Calculated properties

[PBE] C5 Nb1 Ta2 V2 [No. 8]: unit-cell volume = 209.7 Å³, number of formula units Z = 2
[PET-OMat-S+D3(BJ) (machine-learned potential)] GaInAlN3 [C2/m]: unit cell volume = 243.5 Å³, number of formula units Z = 4
[PET-OMat-S (machine-learned potential)] NbMoAl10 [P312]: cell volume = 189.8 Å³, number of formula units Z = 1
[PBEsol] C2 Ca1 Cd1 O6 [No. 148]: volume of the conventional unit cell (hexagonal axes) = 355.1 Å³, number of formula units Z = 3
[PET-OMAD-S+D3(BJ) (machine-learned potential)] C2 Si1 Ti1 [No. 160]: unit-cell volume (hexagonal axes, Z = 3) = 136.7 Å³, volume per atom = 11.39 Å³
[PBEsol] Cs2ScAgCl6 [Fm-3m]: unit cell volume = 1099 Å³, number of formula units Z = 4
[HSE06] Au3 Ta1 [No. 59]: unit cell volume (Z = 2) = 137.3 Å³
[rSCAN] Al1 As6 Ga5 [No. 156]: cell volume V (12 atoms) = 274.9 Å³, volume per atom = 22.91 Å³
[rVV10] fluorite-type MgF₂ [No. 225]: cell volume = 122.9 Å³, number of formula units Z = 4
[r2SCAN] La2Ni4InSi3 [P-4m2]: conventional cell volume (Z = 1) = 170.8 Å³
[LDA] Cr4 Mo1 N5 [No. 187]: unit cell volume (10 atoms) = 81.61 Å³
[r2SCAN] Pd1 Pt1 Zr10 [No. 12]: cell volume V = 512.4 Å³, number of formula units Z = 2